Crystal  Symmetry  System  Theory  Remark  Formation energy E_f [eV]
scandium indium aluminum nitride (Sc3In2AlN6)  Pmm2, no. 25  Al_In^{0} (site 2 of 2), 48-atom supercell, referenced to the pure elements  r2SCAN  -  -2.2
calcium platinum phosphide (CaPt3P)  C2/m, no. 12  V_Ca^{0}, 30-atom supercell, referenced to the pure elements  r2SCAN+SOC  doubtful: it includes the strain energy of another functional's geometry  4.0
MnFeCo2 intermetallic  P4/mmm, no. 123  V_Co^{0}, Co-rich  r2SCAN  -  2.6
HgGa4As4Se  R3m, no. 160  V_As^{0}, Wyckoff 3a, (x, y, z) = (0, 0, 0.05), As-rich chemical potentials  r2SCAN+rVV10  ends as Hg on As's site beside a vacancy of Hg  2.4
Pb2SnSeTe2  P1, no. 1  Pb_Sn^{0} (next to 1 Se and 5 Te), 24-atom supercell, referenced to the pure elements  PBEsol  -  -0.2
Ti8CN4  R-3m, no. 166  V_N^{0} (site 1 of 2), 26-atom supercell, referenced to the pure elements  r2SCAN+D3(BJ)  -  4.4
tetragonal PdS  -  V_Pd^{0}, Pd-rich chemical potential, lattice site 2c, frac. coords. [0, 0.5, 0]  r2SCAN  -  2.6
Pb6Cd2SeTe7  Pm, no. 6  Te_Pb^{0} (site 5 of 6), 32-atom supercell, referenced to the pure elements  PBEsol  -  1.4
SrY2Co2Si3O12  I41/acd, no. 142  V_O^{0}, O-rich  r2SCAN+U  -  6.2
Sc7Hf2 intermetallic  P-31m, no. 162  V_Sc^{0} (next to 6 Hf and 6 Sc), 27-site supercell, μ_Sc at the Sc-rich limit  SevenNet-0 (machine-learned potential)  -  1.5
Na3Ca2TaO6  Fddd  neutral Cu interstitial, 24-atom cell, from the pure elements  BLYP  doubtful: it includes the strain energy of another functional's geometry  5.5
Ti3SiGe2  P63/mmc, no. 194  V_Si^{0}, 36-atom supercell, referenced to the pure elements  HSE06  doubtful: it includes the strain energy of another functional's geometry  2.9